Simulation summary

Crystal, Symmetry, Functional, Result
SnGe2O4, P4_2/mbc, r2SCAN, phonon entropy at 50 K 12.6 J/(mol K); phonon entropy at 100 K 42.0 J/(mol K); phonon entropy at 200 K 104.3 J/(mol K); phonon entropy at 298 K 155.4 J/(mol K); phonon entropy at 600 K 263.2 J/(mol K); phonon entropy at 1000 K 349.3 J/(mol K)
PdAlO2, P6_3/mmc, PBEsol+DMFT, Sommerfeld constant 1.404 mJ/(mol K²)
CuIn2SeS3, P1, r2SCAN, energy above the convex hull 96 meV/atom; cohesive energy Ec 3.41 eV/atom; electronic density of states at the Fermi level N(EF) 0.50 per eV per atom; band value of the electronic specific heat coefficient 8.19 mJ/(mol K²); mass density 4.59 g/cm³
Mg2AgGaTe4, I-42m, PET-OMAD-S (machine-learned potential), lowest optical-branch frequency at the BZ center (negative for an imaginary mode) 41.01 cm⁻¹; average linear thermal expansion coefficient at 300 K 6.690 10⁻⁶/K; Grüneisen coefficient at a temperature of 300 K 0.625; Cp at 300 K 191.12 J/(mol K); entropy S at T = 298.15 K 333.44 J/(mol K)
LaCuAl4Ge2, R-3m, r2SCAN, energy above the convex hull 0.0 meV/atom; cohesive energy Ec 4.19 eV/atom; electronic density of states at the Fermi level N(EF) 0.18 per eV per atom; band value of the electronic specific heat coefficient 3.44 mJ/(mol K²); mass density 4.78 g/cm³
Hf3CBi2, Immm, r2SCAN+rVV10, energy above the convex hull 67 meV/atom; cohesive energy Ec 5.99 eV/atom; electronic density of states at the Fermi level N(EF) 0.49 per eV per atom; band value of the electronic specific heat coefficient 6.96 mJ/(mol K²); mass density 11.9 g/cm³; formation energy with SOC -0.501 eV/atom
Ti2WCu, Fm-3m, PBEsol+DMFT, Sommerfeld constant 7.848 mJ/(mol K²)
Au9Sn, C2/m, r2SCAN, energy above the convex hull 32 meV/atom; cohesive energy Ec 3.40 eV/atom; electronic density of states at the Fermi level N(EF) 0.29 per eV per atom; band value of the electronic specific heat coefficient 6.9 mJ/(mol K²); mass density 17.36 g/cm³; formation energy with SOC 0.012 eV/atom